Within DFT-r2SCAN, BaNbO3 (#194) is found to have a total magnetic moment of 0.00 μB per formula unit.

Within r²SCAN+rVV10, IrSbP (#198) is found to have a total magnetic moment of 0.00 μB per formula unit.

Within DFT-r2SCAN, Y4ScMg5 (#123) is found to have a total magnetic moment of 0.00 μB per formula unit.

Within DFT-r2SCAN, Mo3P5 (#187) is found to have a total magnetic moment of 0.00 μB per formula unit.

Within rVV10, Mn2AlGa (P4/mmm) (remark: other calculations of this phase find no net moment) is found to have a total magnetic moment of 4.65 μB per formula unit.

VFe2Cu (#119) was studied in DFT-PBEsol (remark: doubtful; another spin order may be lower), where its total magnetic moment equals 2.58 μB per formula unit.

Within DFT-r2SCAN, Gd2Te5 (Cmcm) (remark: the magnetic order is undecided) is found to have a total magnetic moment of 0.00 μB per formula unit.

Within r²SCAN+U, SrTi2Nb2O6 (#123) is found to have a total magnetic moment of 0.00 μB per formula unit.

FeNiSi2 (Cm) was studied in DFT-r2SCAN, where its total magnetic moment equals 0.00 μB per formula unit.

Within r²SCAN+rVV10, AgTeSe (#164) is found to have a total magnetic moment of 0.00 μB per formula unit.

Within DFT-r2SCAN, Fe9Al2In10 (#5) (remark: another spin order may be lower) is found to have a total magnetic moment of 21.81 μB per formula unit.

PaPuP2 (#166) was studied in DFT-r2SCAN, where its total magnetic moment equals 4.9 μB per formula unit.

Ga2BiP (#122) was studied in DFT-r2SCAN, where its total magnetic moment equals 0.00 μB per formula unit.

Within r²SCAN+rVV10, lithium calcium silicate (Li2CaSiO4) (#121) is found to have a total magnetic moment of 0.00 μB per formula unit.

LiVN2 (#160) was studied in DFT-r2SCAN, where its total magnetic moment equals 0.18 μB per formula unit.

Within r²SCAN+rVV10, beryllium chromate (BeCrO4) (#82) is found to have a total magnetic moment of 0.00 μB per formula unit.

Within DFT-r2SCAN, Ti3Ga4 (I4/mmm) is found to have a total magnetic moment of 0.00 μB per formula unit.

CsScCoF6 (Imma) was studied in PBE+U, where its total magnetic moment equals 0.00 μB per formula unit.

Within r²SCAN+D4, C2H6O2S (#63) is found to have a total magnetic moment of 0.00 μB per formula unit.

zinc dicyanoaurate (ZnAu2(CN)4) (#15) was studied in r²SCAN+rVV10, where its total magnetic moment equals 0.00 μB per formula unit.

LaFeGa3 (#221) was studied in DFT-r2SCAN, where its total magnetic moment equals 0.00 μB per formula unit.

Within PBE+U, Ag5FeGe2O8 (C2) (remark: another spin order may be lower) is found to have a total magnetic moment of 5.01 μB per formula unit.

K4Ti2Ta2O11 (Cm) was studied in r²SCAN+U, where its total magnetic moment equals 0.00 μB per formula unit.

Within revTPSS, beta-dimolybdenum nitride is found to have a total magnetic moment of 0.00 μB per formula unit.

Within DFT-r2SCAN, Li3MnFe4O8 (#1) (remark: the magnetic order is undecided) is found to have a total magnetic moment of 3.81 μB per formula unit.

Ta12C11Sb (#164) was studied in DFT-r2SCAN, where its total magnetic moment equals 0.00 μB per formula unit.

Mo2Te3 (#63) was studied in r²SCAN+rVV10 (remark: the magnetic order is undecided), where its total magnetic moment equals 0.66 μB per formula unit.

Within DFT-PBEsol, monoclinic cobalt metagermanate (remark: other calculations of this phase find no net moment) is found to have a total magnetic moment of 3.0 μB per formula unit.

Within HSE06+D3, chalcopyrite silver indium diselenide (#122) is found to have a total magnetic moment of 0.00 μB per formula unit.

Zr2VFe3 (#166) was studied in DFT-PBEsol, where its total magnetic moment equals 1.84 μB per formula unit.

Within DFT-r2SCAN, strontium chromate (SrCrO4) (#14) is found to have a total magnetic moment of 0.00 μB per formula unit.

Cs4BiB3N6 (#229) was studied in DFT-r2SCAN (remark: the magnetic order is undecided), where its total magnetic moment equals 2.00 μB per formula unit.